At the G0W0 with the Wannier-Mott model (from r²SCAN) level, HgBeSe2 (space group I-42d) shows an energy of the lowest direct exciton by G0W0 and the Bethe-Salpeter equation of 2.09 eV.